Simulation summary

At the r2SCAN meta-GGA level, crystalline Mo3WC4 on an a-HfO2 substrate, with 7 O/nm² at the interface (remark: a learned potential made the glass; this method failed its lab check) shows a WF_eff of 4.671 eV. According to r2SCAN meta-GGA, Pd3Al on an a-Al2O3 substrate (remark: a learned potential made the glass; this method failed a lab check: effective work function on HfO₂) has a WF_eff of 4.709 eV. According to r2SCAN meta-GGA, Nb3Zr on amorphous SiO2 (remark: a learned potential made the glass) has a WF_eff of 3.661 eV, a Φ_m of the separated electrode of 3.545 eV and an unrelaxed W_sep of 2.402 J m-2. At the r2SCAN meta-GGA level, crystalline W3VC4 on an a-Al2O3 substrate (remark: a learned potential made the glass; this method failed its lab check) shows a WF_eff of 4.119 eV. According to r2SCAN meta-GGA, Al on an a-HfO2 substrate (remark: a learned potential made the glass; this method failed a lab check: effective work function on HfO₂) has a WF_eff of 3.406 eV. According to r2SCAN meta-GGA, largely disordered Mg on an a-HfO2 substrate, with 2 O/nm² at the interface (remark: a learned potential made the glass; this method failed its lab check) has a WF_eff of 3.284 eV. At the r2SCAN meta-GGA level, largely disordered Cd3Pb on an a-ZrO2 substrate (remark: a learned potential made the glass; this method failed its lab check) shows a WF_eff of 3.793 eV. According to r2SCAN meta-GGA, crystalline Mo3Pt on an a-HfO2 substrate (remark: a learned potential made the glass; this method failed its lab check) has a WF_eff of 4.075 eV.